Simulation summary

Crystal & Symmetry & Functional & Spin-splitting energy ΔE (VB) [meV] & k-linear spin-splitting coefficient of the valence band [eV Å] & Conduction-electron spin splitting [meV] & Conduction-band spin-splitting constant α [eV Å] \\
\hline
NaGaTe2 & I4/mcm & r2SCAN with spin–orbit coupling & 0.00 & 0.00 & 0.00 & 0.00 \\
Li2BaPtCl8 & #2 & r2SCAN with spin–orbit coupling & 0.00 & 0.00 & 0.00 & 0.00 \\
K2TlF3 & #12 & r2SCAN with spin–orbit coupling & 0.00 & 0.00 & 0.00 & 0.00 \\
BaWO4 & #141 & r2SCAN with spin–orbit coupling & 0.00 & 0.00 & 0.00 & 0.00 \\